## scheelite-type LuVO4, n-type carriers
HSE06 + spin-orbit coupling results
thermopower at 300 K for a doping level of 1e+18 cm⁻³: -613 uV/K
thermopower at 300 K for a doping level of 1e+19 cm⁻³: -416 uV/K
thermopower at 300 K for a doping level of 1e+20 cm⁻³: -225 uV/K
thermopower at 300 K for a doping level of 1e+21 cm⁻³: -81 uV/K

## Ba2SnSe2S2 (P21/m), n-type carriers
HSE06 + spin-orbit coupling results
thermopower at 300 K for a doping level of 1e+18 cm⁻³: -391 uV/K
thermopower at 300 K for a doping level of 1e+19 cm⁻³: -204 uV/K
thermopower at 300 K for a doping level of 1e+20 cm⁻³: -82 uV/K
thermopower at 300 K for a doping level of 1e+21 cm⁻³: -41 uV/K

## apatite Ca5(PO4)3F, p-type conduction
HSE06 + spin-orbit coupling results
remark: The holes are so heavy that they may hop rather than move in bands, which the calculation assumes
thermopower at 300 K for a doping level of 1e+18 cm⁻³: 734 uV/K
thermopower at 300 K for a doping level of 1e+19 cm⁻³: 536 uV/K
thermopower at 300 K for a doping level of 1e+20 cm⁻³: 338 uV/K
thermopower at 300 K for a doping level of 1e+21 cm⁻³: 148 uV/K

## MgIn2S4 (Fd-3m), p-type conduction
HSE06 + spin-orbit coupling results
thermopower at 300 K for a doping level of 1e+18 cm⁻³: 756 uV/K
thermopower at 300 K for a doping level of 1e+19 cm⁻³: 559 uV/K
thermopower at 300 K for a doping level of 1e+20 cm⁻³: 365 uV/K
thermopower at 300 K for a doping level of 1e+21 cm⁻³: 184 uV/K

## huntite-type HoAl3(BO3)4, n-type carriers
HSE results
thermopower at 300 K for a doping level of 1e+18 cm⁻³: -673 uV/K
thermopower at 300 K for a doping level of 1e+19 cm⁻³: -475 uV/K
thermopower at 300 K for a doping level of 1e+20 cm⁻³: -280 uV/K
thermopower at 300 K for a doping level of 1e+21 cm⁻³: -107 uV/K

## GaAl2(PO4)3 (C2), n-type carriers
r2SCAN + spin-orbit coupling results
thermopower at 300 K for a doping level of 1e+18 cm⁻³: -428 uV/K
thermopower at 300 K for a doping level of 1e+19 cm⁻³: -235 uV/K
thermopower at 300 K for a doping level of 1e+20 cm⁻³: -81 uV/K

## Cu2HgSiSe2S2 (C2), n-type carriers
HSE06 + spin-orbit coupling results
thermopower at 300 K for a doping level of 1e+18 cm⁻³: -263 uV/K
thermopower at 300 K for a doping level of 1e+19 cm⁻³: -103 uV/K
thermopower at 300 K for a doping level of 1e+20 cm⁻³: -32 uV/K

## Zr2InC MAX phase (P63/mmc), n-type carriers
HSE06 + spin-orbit coupling results
thermopower at 300 K for a doping level of 1e+18 cm⁻³: -1 uV/K
thermopower at 300 K for a doping level of 1e+19 cm⁻³: -1 uV/K
thermopower at 300 K for a doping level of 1e+20 cm⁻³: -1 uV/K
thermopower at 300 K for a doping level of 1e+21 cm⁻³: 1 uV/K

## Li2SrTa2O7 (I4/mmm), n-type carriers
HSE06 + spin-orbit coupling results
thermopower at 300 K for a doping level of 1e+18 cm⁻³: -480 uV/K
thermopower at 300 K for a doping level of 1e+19 cm⁻³: -283 uV/K
thermopower at 300 K for a doping level of 1e+20 cm⁻³: -102 uV/K
thermopower at 300 K for a doping level of 1e+21 cm⁻³: -20 uV/K

## Sr3Ge2B6O16 (P-1), electrons
HSE06 + spin-orbit coupling results
thermopower at 300 K for a doping level of 1e+18 cm⁻³: -426 uV/K
thermopower at 300 K for a doping level of 1e+19 cm⁻³: -233 uV/K
thermopower at 300 K for a doping level of 1e+20 cm⁻³: -80 uV/K
thermopower at 300 K for a doping level of 1e+21 cm⁻³: -17 uV/K

## RuPS (P21/c), p-type conduction
HSE06 + spin-orbit coupling results
thermopower at 300 K for a doping level of 1e+18 cm⁻³: 529 uV/K
thermopower at 300 K for a doping level of 1e+19 cm⁻³: 333 uV/K
thermopower at 300 K for a doping level of 1e+20 cm⁻³: 154 uV/K
thermopower at 300 K for a doping level of 1e+21 cm⁻³: 72 uV/K

## PbZr3O8 (I-42m), p-type conduction
HSE06 + spin-orbit coupling results
thermopower at 300 K for a doping level of 1e+18 cm⁻³: 646 uV/K
thermopower at 300 K for a doping level of 1e+19 cm⁻³: 449 uV/K
thermopower at 300 K for a doping level of 1e+20 cm⁻³: 257 uV/K
thermopower at 300 K for a doping level of 1e+21 cm⁻³: 117 uV/K

## TbTaO4 (P2/c), holes
r2SCAN + spin-orbit coupling results
thermopower at 300 K for a doping level of 1e+18 cm⁻³: 600 uV/K
thermopower at 300 K for a doping level of 1e+19 cm⁻³: 403 uV/K
thermopower at 300 K for a doping level of 1e+20 cm⁻³: 216 uV/K
thermopower at 300 K for a doping level of 1e+21 cm⁻³: 81 uV/K

## HfSiSe (P4/nmm), electrons
HSE06 + spin-orbit coupling results
thermopower at 300 K for a doping level of 1e+18 cm⁻³: -3 uV/K
thermopower at 300 K for a doping level of 1e+19 cm⁻³: -3 uV/K
thermopower at 300 K for a doping level of 1e+20 cm⁻³: -3 uV/K

## Ba2Sn (Pnma), p-type conduction
HSE06 + spin-orbit coupling results
thermopower at 300 K for a doping level of 1e+18 cm⁻³: 407 uV/K
thermopower at 300 K for a doping level of 1e+19 cm⁻³: 215 uV/K
thermopower at 300 K for a doping level of 1e+20 cm⁻³: 67 uV/K
thermopower at 300 K for a doping level of 1e+21 cm⁻³: 41 uV/K

## Li2SnF6 (P42/mnm), p-type conduction
HSE06 + spin-orbit coupling results
thermopower at 300 K for a doping level of 1e+18 cm⁻³: 645 uV/K
thermopower at 300 K for a doping level of 1e+19 cm⁻³: 447 uV/K
thermopower at 300 K for a doping level of 1e+20 cm⁻³: 254 uV/K
thermopower at 300 K for a doping level of 1e+21 cm⁻³: 90 uV/K

## InSb3S6 (P21/m), holes
HSE06 + spin-orbit coupling results
thermopower at 300 K for a doping level of 1e+18 cm⁻³: 618 uV/K
thermopower at 300 K for a doping level of 1e+19 cm⁻³: 420 uV/K
thermopower at 300 K for a doping level of 1e+20 cm⁻³: 224 uV/K
thermopower at 300 K for a doping level of 1e+21 cm⁻³: 56 uV/K

## Cs2PdAs2 (Cmcm), p-type conduction
r2SCAN + spin-orbit coupling results
remark: The undoped crystal's own electrons and holes change the coefficient by 10 μV/K or more up to 10¹⁹ per cm³ at 900 K, and the second set's often at heavier doping and lower temperature too. Those values hang on the gap, and on giving electrons and holes the same relaxation time. r2SCAN usually makes a gap too narrow. HSE06 gives these bands a gap of 1.40 eV
thermopower at 300 K for a doping level of 1e+18 cm⁻³: 640 uV/K
thermopower at 300 K for a doping level of 1e+19 cm⁻³: 442 uV/K
thermopower at 300 K for a doping level of 1e+20 cm⁻³: 254 uV/K
thermopower at 300 K for a doping level of 1e+21 cm⁻³: 101 uV/K

## ordered Mg0.5Zn0.5O (I-42d), n-type carriers
HSE06 + spin-orbit coupling results
thermopower at 300 K for a doping level of 1e+18 cm⁻³: -348 uV/K
thermopower at 300 K for a doping level of 1e+19 cm⁻³: -164 uV/K
thermopower at 300 K for a doping level of 1e+20 cm⁻³: -46 uV/K

## Sb2TeS2 (R-3m), electrons
HSE06 + spin-orbit coupling results
thermopower at 300 K for a doping level of 1e+18 cm⁻³: -480 uV/K
thermopower at 300 K for a doping level of 1e+19 cm⁻³: -286 uV/K
thermopower at 300 K for a doping level of 1e+20 cm⁻³: -116 uV/K
thermopower at 300 K for a doping level of 1e+21 cm⁻³: -46 uV/K

## MgZn2WN4 (I-42m), p-type conduction
HSE06 + spin-orbit coupling results
thermopower at 300 K for a doping level of 1e+18 cm⁻³: 591 uV/K
thermopower at 300 K for a doping level of 1e+19 cm⁻³: 397 uV/K
thermopower at 300 K for a doping level of 1e+20 cm⁻³: 230 uV/K
thermopower at 300 K for a doping level of 1e+21 cm⁻³: 107 uV/K

## BaBPO5 (P3221), n-type carriers
HSE06 + spin-orbit coupling results
thermopower at 300 K for a doping level of 1e+18 cm⁻³: -400 uV/K
thermopower at 300 K for a doping level of 1e+19 cm⁻³: -210 uV/K
thermopower at 300 K for a doping level of 1e+20 cm⁻³: -67 uV/K

## CdGaON (Pca21), p-type conduction
HSE06 + spin-orbit coupling results
thermopower at 300 K for a doping level of 1e+18 cm⁻³: 594 uV/K
thermopower at 300 K for a doping level of 1e+19 cm⁻³: 397 uV/K
thermopower at 300 K for a doping level of 1e+20 cm⁻³: 214 uV/K
thermopower at 300 K for a doping level of 1e+21 cm⁻³: 69 uV/K

## Sn2B2O5 (P1), n-type carriers
HSE06 + spin-orbit coupling results
thermopower at 300 K for a doping level of 1e+18 cm⁻³: -534 uV/K
thermopower at 300 K for a doping level of 1e+19 cm⁻³: -338 uV/K
thermopower at 300 K for a doping level of 1e+20 cm⁻³: -156 uV/K
thermopower at 300 K for a doping level of 1e+21 cm⁻³: -49 uV/K